Calculated properties

crystal & method & work of separation (WoS) [J/m^2] & smallest cross-interface atomic separation [Å] & interface dipole [eV] \\
\hline
P-3m1 La2O2S(0001) on Fm-3m CaSe(100) & r2SCAN+rVV10 & 0.707 & 2.26 & -0.722 \\